Calculated properties

Within LDA, CuAgBa2 (R3m, No. 160) is found to have an electronic DOS in a window of about ±0.2 eV centered on the Fermi energy of 0.677 states/eV per atom and a Fermi velocity averaged over the Fermi surface of 3.661 10⁵ m/s.